tetragonal Ir4Ni (space group I4/m, No. 87)
functional: r²SCAN
conventional cell volume: 136.3 Å³
number of formula units Z: 2
volume per atom: 13.63 Å³